Simulation summary

ZrNbN (No. 129), spin-orbit: if heavy; isotropic Eliashberg theory in r2SCAN; T_c (isotropic Migdal–Eliashberg) 1.9 K
Y2NiIn2Sn4 (No. 65); isotropic Eliashberg theory in r2SCAN; T_c (isotropic Migdal–Eliashberg) 0.2 K
TiNb2B (No. 59), spin-orbit: if heavy; isotropic Eliashberg theory in r2SCAN; T_c (isotropic Migdal–Eliashberg) 9.8 K